Calculated properties

When a Zr-on-Sc substitution in Sc2SeS2 [No. 71] (in the growth regime where the defect forms most readily) is calculated with r²SCAN with HSE06 band edges, the formation energy (E_F = E_g/2) is -0.37 eV.